DFT results

Q: What does r2SCAN+rVV10 give for the orthorhombic YGe3(001)/cubic BAs(111)A interface, lattice match 2?
A: The shortest nearest-neighbour distance across the interface is 2.12 Å and the interface dipole potential is -1.13 eV.

Task: estimate the r2SCAN result for monoclinic Fe1 K1 S2 in C2/c, #15 (at T = 300 K).
Answer: median heat-carrier speed in the least thermally conductive direction 1.3 km s⁻¹ and median phonon scattering time for heat-carrying modes in the direction of poorest heat conduction 4.1 ps